Calculated properties

With r²SCAN+U, we obtain for Li4Mn3Fe(BO3)4 [P1] a frequency of the lowest-lying optic mode at the zone centre of 92 cm^-1.
With r²SCAN+U, we obtain for ilmenite nickel titanate [#148] a frequency of the lowest-lying optic mode at the zone centre of 193 cm^-1.